crystal, symmetry, observed, method, remark, result
ordered MoI₁.₅Cl₁.₅, Cc, -, r2SCAN meta-GGA, -, site magnetic moment (max.) 2.10 Bohr magnetons; Js 0.00 T; energy by which FM order is favored over the best competing order -2 meV per magnetic atom
Ag₃Zn₂Cl₁₀, R3̄, -, r2SCAN+rVV10, -, site magnetic moment (max.) 0.35 Bohr magnetons; Js 0.08 T; energy by which FM order is favored over the best competing order 1 meV per magnetic atom
MnIr(CN)3, Cmcm, -, r2SCAN meta-GGA, -, site magnetic moment (max.) 3.91 Bohr magnetons; Js 0.00 T; unsigned degree of spin polarisation at EF 0.0 %; energy by which FM order is favored over the best competing order -51.1 meV per magnetic atom
KCuFe₂S₄, Pc, -, r2SCAN meta-GGA, -, site magnetic moment (max.) 3.35 Bohr magnetons; Js 0.00 T; energy by which FM order is favored over the best competing order -487.7 meV per magnetic atom
CuMnF₆, P2/c, -, r2SCAN meta-GGA, -, site magnetic moment (max.) 2.46 Bohr magnetons; Js 0.00 T; energy by which FM order is favored over the best competing order -26 meV per magnetic atom
Sr₃Cr₂O₅, Immm, -, r2SCAN meta-GGA, -, site magnetic moment (max.) 2.71 Bohr magnetons; Js 0.00 T; energy by which FM order is favored over the best competing order -295 meV per magnetic atom
ZnFeTi₂O₆, P1, -, r2SCAN+U, the magnetic order is undecided, site magnetic moment (max.) 3.39 Bohr magnetons; Js 0.00 T; energy by which FM order is favored over the best competing order 0.0 meV per magnetic atom
CsCl-type GdZn, -, saturation moment per atom = 3.75 μB (printed per Gd atom), DFT (PBE), -, site magnetic moment (max.) 7.14 Bohr magnetons; Js 1.86 T; unsigned degree of spin polarisation at EF 15 %; energy by which FM order is favored over the best competing order 29 meV per magnetic atom
LiNi₂MnO₄, C2/c, -, r2SCAN+U, -, site magnetic moment (max.) 3.43 Bohr magnetons; Js 0.00 T; energy by which FM order is favored over the best competing order -2 meV per magnetic atom
HfV₂S₄, P2₁2₁2, -, r2SCAN meta-GGA, -, site magnetic moment (max.) 2.13 Bohr magnetons; Js 0.00 T; energy by which FM order is favored over the best competing order -272 meV per magnetic atom
LaCo₂AsN, Cmcm, -, r2SCAN meta-GGA, -, site magnetic moment (max.) 1.43 Bohr magnetons; Js 0.00 T; unsigned degree of spin polarisation at EF 0.0 %; energy by which FM order is favored over the best competing order -20 meV per magnetic atom
Mo2F7, Cmcm, -, r2SCAN+U, -, site magnetic moment (max.) 1.55 Bohr magnetons; Js 0.09 T; energy by which FM order is favored over the best competing order -36 meV per magnetic atom